Compound; Symmetry; Case; Functional; Remark; Result
Y₃Ru₂Ge₄ (yttrium ruthenium germanide); C2/m; -; r2SCAN; -; "average Bader volume of Y 15.7 Å³; average Bader volume of Ru 21.0 Å³; average Bader volume of Ge 22.2 Å³"
Sc₂Se₃ (scandium selenide); C2/m; substitutional I on the Se site (site 1 of 2), 1/18 substitution; r2SCAN-L; doubtful: it includes the strain energy of another functional's geometry; substitutional energy 0.83 eV
Nb₂CoLaO₇Br; P4/mmm; -; r2SCAN; -; volume per atom 14.9 Å³/atom
TaWMo2N4; P-3m1; at 6 GPa; r2SCAN+SOC; -; average DOS within approximately ±0.2 eV of the Fermi level 0.318 states/eV per atom